Calculated properties

When the Ba-Ir-Cu compound Ba2IrCu (R3m) is calculated with r²SCAN+D3(BJ) (remark: doubtful), the mean magnitude of the group velocity on the Fermi surface is 2.800 10⁵ m/s.